crystal; space group; method; remark; result
InNiO₆Te; No. 102; r²SCAN+U; -; magnetic moment 0.00 μB/formula unit
Ge₄LiP₃; No. 38; DFT-r2SCAN; -; magnetic moment 0.00 μB/formula unit
Ba₆Cs₁₂MnMo₁₁O₄₈; No. 1; r²SCAN+U; the magnetic order is undecided; total spin moment per formula unit 1.00 μB
matlockite-type BaIF; P4/nmm; DFT-HSE06; -; total spin moment per formula unit 0.00 μB
TiVRh; Cmmm; DFT-r2SCAN; -; total magnetic moment per formula unit 0.00 μB
BiFe₂O₅Rb; No. 36; r²SCAN+rVV10; -; magnetic moment 0.00 μB/formula unit
BaO₈P₂V; No. 2; r²SCAN+U; -; total magnetic moment per formula unit 1.00 μB
In₅Te; No. 8; r²SCAN+rVV10; -; total spin moment 0.00 μB/formula unit
EuTe; No. 225; DFT-r2SCAN; -; total spin moment 7.00 μB/formula unit
AgAuC₄N₄; No. 13; DFT-r2SCAN; -; net moment per formula unit 0.00 μB
Co₅Ti₃; No. 123; DFT-PBEsol; "doubtful: two programs disagree under PBEsol; another spin order may be lower"; total magnetic moment 4.14 μB per formula unit
Fe7AlB6; Pmma; DFT-r2SCAN; -; total spin moment 14.07 μB per formula unit
KLiY2Ge2S6; P21/m; r²SCAN+rVV10; -; magnetic moment 0.00 μB per formula unit
AgCuF₆K₂; No. 123; DFT-r2SCAN; the magnetic order is undecided; magnetic moment 1.10 μB per formula unit
AgCsF₇Mn; No. 11; r²SCAN+U; the magnetic order is undecided; total magnetic moment 0.00 μB per formula unit
Mg₁₂Nd; No. 139; DFT-r2SCAN; 4f moments left out; total magnetic moment 0.00 μB per formula unit
CoLaRh; No. 74; DFT-PBEsol; not the ground state; net magnetisation per formula unit 0.56 Bohr magnetons
Cu₂SSe₃SiZn; No. 8; r²SCAN+rVV10; -; total spin moment 0.00 μB per formula unit
Sc₃Zn₁₁; No. 71; DFT-r2SCAN; -; total magnetic moment 0.00 μB/formula unit
Cl₃LiMn; No. 182; r²SCAN+U; -; net moment 0.00 μB/formula unit
Ge₃IrK; No. 107; DFT-r2SCAN; -; magnetic moment 0.00 μB/formula unit
AgCr₃O₁₂V₄; No. 1; DFT-r2SCAN; another spin order may be lower; total magnetic moment 15.0 μB/formula unit
Al₄PSb₃; No. 121; r²SCAN+rVV10; -; total spin moment per formula unit 0.00 μB
Ag₂CoF₅; No. 55; r²SCAN+U+rVV10; -; net moment per formula unit 4.0 μB